Computed values

According to r²SCAN+U, K2UCl6 (space group P-1) has a mean atomic volume of 32.4 Å3/atom. According to r²SCAN+rVV10, Tl4BiCl7 (space group C2/m, No. 12) has a mean atomic volume of 30.4 Å3/atom. According to r²SCAN+rVV10, a statistically disordered mixed crystal of As2S1.5Se1.5 (space group P21/c, No. 14) has a mean atomic volume of 24.9 Å3/atom. According to DFT-PBEsol, Ge6TeSe3S2 (space group P1, No. 1) (biaxially strained by -1% in the (001) plane) has a mean atomic volume of 21.6 Å3/atom.